LDA run on Mn3N in P6_322, No. 182 (remark: doubtful: the average over energy may be far from the value at the Fermi level itself, and can even change the other way) finished: density of states within about 0.2 eV of the Fermi level = 1.158 states/eV per atom, spin polarisation near the Fermi level = 8.12 %
LDA (VWN) run on Ti2ZrS4Se2 in P3m1, No. 156 finished: density of states within about 0.2 eV of the Fermi level = 0.212 states/eV per atom
HSE run on (100) Ni7As2Te surface in I4/mmm, No. 139, slab thickness = 3.8 Å finished: density of states within about 0.2 eV of the Fermi level = 0.349 states/eV per atom
LDA run on VRuRhPt in Pmmm, No. 47 finished: density of states within about 0.2 eV of the Fermi level = 0.601 states/eV per atom, mean Fermi velocity = 4.628 10⁵ m/s
HSE run on Co3Pt4Ni2 in C2/m, No. 12 finished: density of states within about 0.2 eV of the Fermi level = 0.263 states/eV per atom, spin polarisation near the Fermi level = -20.70 %, largest spin moment on one atom = 2.410 μB
r²SCAN run on TiTaRe2Mo2 in Imm2 finished: density of states within about 0.2 eV of the Fermi level = 1.039 states/eV per atom
MS1 run on Ce2STeH2 in P-3m1 finished: density of states within about 0.2 eV of the Fermi level = 1.777 states/eV per atom, spin polarisation near the Fermi level = 100 %, largest spin moment on one atom = 0.888 μB
r2SCAN+D3(BJ) run on ReF6 in R-3, No. 148 finished: density of states within about 0.2 eV of the Fermi level = 0.772 states/eV per atom, spin polarisation near the Fermi level = 100 %, largest spin moment on one atom = 0.555 μB